Simulation summary

[r2SCAN meta-GGA] CaAu5Zn2 (Immm, No. 71): mean interband ε2 from 800 to 2500 nm = 46
[r2SCAN meta-GGA] Ti4SnC2Sb (P-6m2, No. 187): mean interband ε2 from 800 to 2500 nm = 35
[r2SCAN meta-GGA] Hf2RhPd5 (Pbam): mean interband ε2 from 800 to 2500 nm = 7.5
[r2SCAN meta-GGA] LaCeSi (I4/mmm, No. 139): mean interband ε2 from 800 to 2500 nm = 34
[r2SCAN meta-GGA] NiIr4 (R-3m, No. 166): mean interband ε2 from 800 to 2500 nm = 75
[r2SCAN meta-GGA] Ca2NiSi2 (C2/m, No. 12): mean interband ε2 from 800 to 2500 nm = 17
[r2SCAN meta-GGA] BaCuS2 (P4/nmm, No. 129): mean interband ε2 from 800 to 2500 nm = 2.6
[r2SCAN meta-GGA] HfTa5Ru6 (Cmmm): mean interband ε2 from 800 to 2500 nm = 39
[r2SCAN meta-GGA] Ca2PtZn3Ge4 (P-4m2): mean interband ε2 from 800 to 2500 nm = 30
[r2SCAN meta-GGA] Zr6Ni20P13 (P-6, No. 174): mean interband ε2 from 800 to 2500 nm = 35
[r2SCAN meta-GGA] Pd4AgS (C2/c, No. 15): mean interband ε2 from 800 to 2500 nm = 31
[r2SCAN meta-GGA] Y3CuGa2Al3 (P-62m, No. 189): mean interband ε2 from 800 to 2500 nm = 32
[r2SCAN meta-GGA] Ca2NiPdSn4 (Amm2): mean interband ε2 from 800 to 2500 nm = 22
[r2SCAN meta-GGA] HfTaAlC (P-6m2): mean interband ε2 from 800 to 2500 nm = 28
[r2SCAN meta-GGA] Ti4MnFe (P4/mmm, No. 123): mean interband ε2 from 800 to 2500 nm = 34
[r2SCAN meta-GGA] Cu4Au3Zn (Immm, No. 71): mean interband ε2 from 800 to 2500 nm = 33